Calculated properties

crystal	space group	system	functional	remark	result
AlGa$_4$NP$_4$	#160	-4.5% biaxial strain parallel to (0001)	GFN1-xTB (tight binding)	-	total energy per atom referenced to zero strain 45.16 meV per atom; average in-plane stress (σ$_{xx}$ + σ$_{yy}$)/2 (tensile > 0) -8.400 GPa
TlInCl$_6$	#5	-2.4% biaxial strain parallel to (001)	rev-vdW-DF2	-	total energy per atom referenced to zero strain 5.785 meV per atom; average in-plane stress (σ$_{xx}$ + σ$_{yy}$)/2 (tensile > 0) -1.240 GPa
ordered Cu$_2$CdGeSe$_{0.5}$S$_{0.5}$Te$_3$	#8	+3% biaxial strain parallel to (001)	r²SCAN	-	total energy per atom referenced to zero strain 13.72 meV per atom; average in-plane stress (σ$_{xx}$ + σ$_{yy}$)/2 (tensile > 0) 2.736 GPa
Ga5N2As2Sb	R3m	+2% biaxial strain in the (0001) plane, other dimensions held	HSE12s	-	total energy per atom referenced to zero strain 8.965 meV per atom; average in-plane stress (σ$_{xx}$ + σ$_{yy}$)/2 (tensile > 0) 3.612 GPa
Ti$_6$O	#162	+2% biaxial strain parallel to (11$\bar{2}$0)	SevenNet-l3i5 (machine-learned potential)	-	total energy per atom referenced to zero strain 7.065 meV per atom; average in-plane stress (σ$_{xx}$ + σ$_{yy}$)/2 (tensile > 0) 3.581 GPa
La$_2$YO$_3$	#164	+1.2% biaxial strain parallel to (0001)	MACE-MPA-0 (machine-learned potential)	-	total energy per atom referenced to zero strain 3.164 meV per atom; average in-plane stress (σ$_{xx}$ + σ$_{yy}$)/2 (tensile > 0) 2.642 GPa
ordered Hg$_{0.25}$Zn$_{0.75}$S$_{0.5}$Se$_{0.5}$	#6	+1% [100] uniaxial strain	r²SCAN	-	total energy per atom referenced to zero strain 0.724 meV per atom; uniaxial tensile stress (negative in compression) 1.024 GPa
SiC$_2$N$_4$	#224	(111) biaxial strain, ε$_∥$ = +3.6%, ε$_⊥$ = 0	SevenNet-0 (machine-learned potential)	-	total energy per atom referenced to zero strain 31.21 meV per atom; average in-plane stress (σ$_{xx}$ + σ$_{yy}$)/2 (tensile > 0) 6.361 GPa
ordered InP$_{0.2}$As$_{0.4}$Sb$_{0.4}$	#44	[100], [001] shear strain component = +1.2%	PET-MAD-S 1.6 (machine-learned potential)	-	total energy per atom referenced to zero strain 0.457 meV per atom; shearing stress 0.388 GPa
Cu$_2$AuGaSe$_4$	#121	(100) biaxial strain, ε$_∥$ = +2%, ε$_⊥$ = 0	PET-OMat-S (machine-learned potential)	-	total energy per atom referenced to zero strain 7.240 meV per atom; average in-plane stress (σ$_{xx}$ + σ$_{yy}$)/2 (tensile > 0) 2.419 GPa
Ni7GaAs2	I4/mmm	+2% biaxial strain in the (001) plane, other dimensions held	MACE-MPA-0 (machine-learned potential)	-	total energy per atom referenced to zero strain 10.27 meV per atom; average in-plane stress (σ$_{xx}$ + σ$_{yy}$)/2 (tensile > 0) 6.163 GPa
Mg3HgTe4	P-43m	+3% uniaxial strain along [001], other dimensions held	r²SCAN	-	total energy per atom referenced to zero strain 4.630 meV per atom; uniaxial tensile stress (negative in compression) 1.428 GPa
w-BN	P63mc	+2.25% shear strain between [1-100] and [11-20]	r²SCAN	-	total energy per atom referenced to zero strain 3.920 meV per atom; shearing stress 9.467 GPa
YScInN$_3$	#44	-1% biaxial strain parallel to (001)	GGA-PBEsol	-	total energy per atom referenced to zero strain 3.159 meV per atom; average in-plane stress (σ$_{xx}$ + σ$_{yy}$)/2 (tensile > 0) -3.960 GPa
beta-PbO$_2$	#136	+3% biaxial strain parallel to (001)	SCAN+rVV10	-	total energy per atom referenced to zero strain 11.15 meV per atom; average in-plane stress (σ$_{xx}$ + σ$_{yy}$)/2 (tensile > 0) 4.488 GPa
Al5GaInP7	R3m, no. 160	-1% (0001) biaxial strain	PET-OMat-S (machine-learned potential)	-	total energy per atom referenced to zero strain 2.369 meV per atom; average in-plane stress (σ$_{xx}$ + σ$_{yy}$)/2 (tensile > 0) -1.776 GPa
RuIn$_3$	#136	+1.6% [110] uniaxial strain	r²SCAN	-	total energy per atom referenced to zero strain 2.377 meV per atom; uniaxial tensile stress (negative in compression) 2.096 GPa
AlB$_3$N$_4$	#215	-1% [110] uniaxial strain	GFN1-xTB (tight binding)	-	total energy per atom referenced to zero strain 1.086 meV per atom; uniaxial tensile stress (negative in compression) -4.847 GPa
NiO$_2$	#186	-0.75% biaxial strain parallel to (0001)	vdW-DF-cx	doubtful: it relaxed to a cell whose proportions differ from the given one's by over 8%	total energy per atom referenced to zero strain 1.292 meV per atom; average in-plane stress (σ$_{xx}$ + σ$_{yy}$)/2 (tensile > 0) -3.030 GPa
2H-WSe2	P63/mmc	+3% shear strain between [11-20] and [0001]	PET-OMat-S+D3(BJ) (machine-learned potential)	-	total energy per atom referenced to zero strain 0.897 meV per atom; shearing stress 0.455 GPa
MgMoN2	P63/mmc	+2% uniaxial strain along [0001], other dimensions held	AM05	-	total energy per atom referenced to zero strain 5.895 meV per atom; uniaxial tensile stress (negative in compression) 10.27 GPa
K2TlPO4	Imm2	+0.75% biaxial strain in the (001) plane	GGA-PBEsol	-	total energy per atom referenced to zero strain 0.241 meV per atom; average in-plane stress (σ$_{xx}$ + σ$_{yy}$)/2 (tensile > 0) 0.541 GPa
diamond (C)	-	-1.5% [110] uniaxial strain	AM05	-	total energy per atom referenced to zero strain 4.887 meV per atom; uniaxial tensile stress (negative in compression) -18.37 GPa
Cs$_2$RbTlCl$_4$	#139	-1% [001] uniaxial strain	SCAN+rVV10	-	total energy per atom referenced to zero strain 0.970 meV per atom; uniaxial tensile stress (negative in compression) -0.469 GPa
Mg8SeTe7	Pmm2	+1.5% uniaxial strain along [010]	CHGNet 0.3.0 (machine-learned potential)	-	total energy per atom referenced to zero strain 0.451 meV per atom; uniaxial tensile stress (negative in compression) 0.276 GPa
ordered Mg$_{0.5}$Zn$_{0.5}$O	#123	+1% [110] uniaxial strain	SCAN+rVV10	-	total energy per atom referenced to zero strain 0.635 meV per atom; uniaxial tensile stress (negative in compression) 2.209 GPa
SrSbBiO6	P312	-3% uniaxial strain along [11-20]	r²SCAN	-	total energy per atom referenced to zero strain 5.819 meV per atom; uniaxial tensile stress (negative in compression) -3.920 GPa
Cd2SnO4	Pbam	+1.2% biaxial strain in the (100) plane	r²SCAN	-	total energy per atom referenced to zero strain 2.725 meV per atom; average in-plane stress (σ$_{xx}$ + σ$_{yy}$)/2 (tensile > 0) 2.826 GPa
AuAl	#11	+1% [001] uniaxial strain	PET-OMAD-S (machine-learned potential)	doubtful: it relaxed to a cell whose proportions differ from the given one's by over 8%	total energy per atom referenced to zero strain 0.213 meV per atom; uniaxial tensile stress (negative in compression) 0.383 GPa
Rb2KInBr4	P2/m	+2% uniaxial strain along [001], other dimensions held	GGA-PBEsol	-	total energy per atom referenced to zero strain 1.136 meV per atom; uniaxial tensile stress (negative in compression) 0.477 GPa
Hg4ZnSe2Te3	Imm2	+3% shear strain between [001] and [010]	HSEsol	-	total energy per atom referenced to zero strain 2.064 meV per atom; shearing stress 0.730 GPa
1T-PdTe$_2$	-	-3% biaxial strain parallel to (10$\bar{1}$0)	DFT-LDA	doubtful	total energy per atom referenced to zero strain 14.05 meV per atom